Calculated properties

Mg3B4O [R-3m, No. 166] (spin-orbit: if heavy) was studied in linear response in r²SCAN, where its electron-phonon coupling strength equals 0.67.

Within linear response in r²SCAN, Y4P3 [R-3m, No. 166] is found to have an electron-phonon coupling strength of 0.15.

ZrMoGe [Pnma, No. 62] was studied in linear response in r²SCAN, where its electron-phonon coupling strength equals 0.33.

TiAlB4 [P6/mmm, No. 191] was studied in linear response in r²SCAN, where its electron-phonon coupling strength equals 0.36.